DFT results

amorphous Al2O3 on Ga2AsP
functional: r²SCAN with hybrid band edges
remark: a learned potential made the glass; this method failed its lab check
conduction band step from the semiconductor to the insulator: 2.061 eV
valence band step from the insulator to the semiconductor: 3.374 eV

IrRe₃YZr (P6₃mc, no. 186)
functional: DFT (r2SCAN)
net magnetization: 0.00 μB per atom

Ag2ZnSiTe4 (I-4)
functional: r²SCAN+rVV10
G: 16.9 GPa
elastic modulus: 45.6 GPa
Poisson coefficient: 0.35
calculated density: 5.80 g/cc
B: 50.1 GPa
universal anisotropy index (5G_V/G_R + K_V/K_R − 6): 0.83

Cu₃Sb₄Y₃ (I4̄3d, no. 220), O replacing Sb (O_Sb)
functional: r²SCAN with HSE06 band edges
(+1/0) charge transition level above the VBM: 0.31 eV
(+1/0) charge transition level below the CBM: 0.32 eV
(0/-1) charge transition level above the VBM: 0.51 eV
(0/-1) charge transition level below the CBM: 0.12 eV